Calculated properties

Within r2SCAN meta-GGA, Mo5B3 in I4/mcm is found to have a magnetic moment of 0.00 μB/atom. Rb2SiCl5F in I4mm was studied in r2SCAN+rVV10, where its 4p orbital population per Rb atom (occupied states) equals 6.0, its band center ε_4p − E_VBM of occupied Rb states equals -8.59 eV, its 3p orbital population per Si atom (occupied states) equals 1.1, its band center ε_3p − E_VBM of occupied Si states equals -4.28 eV, its 3p orbital population per Cl atom (occupied states) equals 5.5 and its band center ε_3p − E_VBM of occupied Cl states equals -1.59 eV. Within r2SCAN+rVV10, P4/nmm SrHCl (001)/P63/mmc MoSe2 (0001) is found to have a separation work of 0.240 J/m², a minimum interfacial distance of 3.51 Å and an interface dipole barrier of 0.0577 eV. C14H9Cl2N in P-1 was studied in r2SCAN+rVV10 shifted to the HSE06 gap, where its long-wavelength refractive index equals 1.95, its ion-clamped dielectric constant equals 3.79, its refractive index at 589 nm equals 2.05, its Δn (long-wavelength limit) equals 0.626, its birefringence at a wavelength of 589 nm equals 0.777 and its Abbe number equals 11. Sr3Au5 in Cmcm was studied in r2SCAN meta-GGA, where its wavelength at the reflectance minimum equals 620 nm and its reflectance at the dip equals 44 %. Ta11NbSe48I4 in P2 was studied in DFT (PBEsol) (remark: doubtful: the cells may differ in a second way, such as a distortion that only some of them made, so their differences needn't come from the stated change), where its formation energy referenced to the P4/mnc phases of Nb3Se12I and Ta3Se12I equals -1.52 meV per atom. A (010)-oriented surface of orthorhombic Pt3Si (top layer Pt, then PtSi) was studied in r2SCAN meta-GGA, where its electron work function equals 5.15 eV. Within r2SCAN with HSE06 band edges, a B vacancy in Ba2Sc2(B2O5)(BO3)2 in C2/c (8f lattice site located at 0.05, 0.33, 0.91) is found to have an emission FWHM at 300 K for electron capture in charge state -2 of 0.76 eV. Within r2SCAN with HSE06 band edges, Fe substituting for Ca in orthorhombic Ca2Sn (4c site at fractional coordinates (0.16, 0.25, 0.57), growth optimized for forming this defect) is found to have a formation energy (charge +1, Fermi level at VBM) of 1.75 eV, a formation energy (charge 0, Fermi level at VBM) of 1.69 eV and a formation energy (charge -1, Fermi level at VBM) of 1.90 eV. Sr(OH)2·H2O in Pmc21 was studied in r2SCAN+rVV10 and r2SCAN, where its C44 equals 15.4 GPa, its C55 equals 27.1 GPa and its C66 equals 30.0 GPa. Within r2SCAN meta-GGA, RuRh6Pd in P4/mmm is found to have a hyperbolic window width of 0.00 eV and an avg. Im ε_inter for λ from 800 to 2500 nm of 105. A (010)-oriented surface of LaSbP2 in Cm (film 4.0 angstroms in thickness) was studied in HLE17, where its surface electron affinity (EA) equals 5.70 eV.